We ran DFT-r2SCAN on Y3Ga2Al7 (Cmmm) and found that its cell volume V (24 atoms) is 475.0 Å³.
When Be2BaO3 (Cmcm) is calculated with DFT-r2SCAN, the cell volume V is 284.2 Å³ and the number of formula units Z is 4.
We ran PET-OMAD-S (machine-learned potential) on ScRbSe2 (P-3m1) and found that its cell volume V is 107.6 Å³, its number of formula units Z is 1 and its volume per atom is 26.90 Å³.
When ReW3S2Se6 (Pm) is calculated with GFN1-xTB (tight binding) (remark: doubtful: it relaxed to a cell whose proportions differ from the given one's by over 8%), the cell volume V is 220.6 Å³ and the number of formula units Z is 1.
When BeZrSi (P63/mmc) is calculated with DFT-r2SCAN, the cell volume V (Z = 2) is 87.18 Å³.
When AgTlSe (Pnma) is calculated with DFT-r2SCAN, the cell volume V (12 atoms) is 297.1 Å³.
When NbPdS2 (P-6m2) is calculated with OFR2, the cell volume V is 70.15 Å³ and the number of formula units Z is 1.
We ran DFT-r2SCAN on AlGdO3 (I4/mcm) and found that its cell volume V (20 atoms) is 204.8 Å³.
When In4BaSe7 (Pmn21) is calculated with r2SCAN+rVV10, the cell volume V is 712.8 Å³ and the number of formula units Z is 2.
When Sc3NiAu2 (P4/mmm) is calculated with DFT-PBEsol, the cell volume V (6 atoms) is 106.3 Å³ and the volume per atom is 17.71 Å³.
We ran DFT-r2SCAN on Zr2Tb2O7 (Fd-3m) and found that its cell volume V is 1162 Å³ and its number of formula units Z is 8.
We ran DFT-HSE06 on Zn4CdSe3Te2 (Cm) and found that its cell volume V is 529.0 Å³, its number of formula units Z is 2 and its volume per atom is 26.45 Å³.